DFT results

According to HSE06 hybrid DFT, a F$_\text{i}$ center in orthorhombic Rb$_2$MoO$_2$F$_4$ (Ama2) has a trap level E$_t$ − E$_v$ (+/0) of 1.06 eV, a trap depth E$_c$ − E$_t$ (+/0) of 4.05 eV, a trap level E$_t$ − E$_v$ (0/-) of 2.79 eV and a trap depth E$_c$ − E$_t$ (0/-) of 2.32 eV.